DFT results

When Y2MgZrN (P4/mmm) is calculated with r²SCAN, the Vzz at the Y nucleus is -10.9 ×10²¹ V/m², the electric field gradient asymmetry η at the yttrium nucleus is 0.47, the Vzz at the Mg nucleus is -0.11 ×10²¹ V/m², the electric field gradient asymmetry η at the magnesium nucleus is 0.00, the unsigned quadrupole coupling constant (QCC) of Mg is 0.529 MHz and the highest-frequency Mg NQR line is 0.159 MHz.
When Ba2SrAu6 (P6/mmm) is calculated with r²SCAN, the Vzz at the Ba nucleus is 0.35 ×10²¹ V/m², the electric field gradient asymmetry η at the barium nucleus is 0.00, the unsigned quadrupole coupling constant (QCC) of Ba is 1.97 MHz, the highest-frequency Ba NQR line is 0.985 MHz, the Vzz at the Sr nucleus is -0.78 ×10²¹ V/m² and the electric field gradient asymmetry η at the strontium nucleus is 0.00.